Calculated properties

According to r2SCAN, Ta2Ga2C in P-3m1 has a cell volume V of 74.10 Å³ and a number of atoms in the cell of 5.

According to optPBE-vdW, D022 VPt3 has a cell volume V of 121.2 Å³ and a number of atoms in the cell of 8.

According to r²SCAN+rVV10, PtIn2Se4 in C2/m has a cell volume V of 363.9 Å³ and a number of atoms in the cell of 14.

At the HSE06 level, Zr3NiN in Cmcm shows a cell volume V (Z = 4) of 320.3 Å³ and a volume per atom of 16.01 Å³.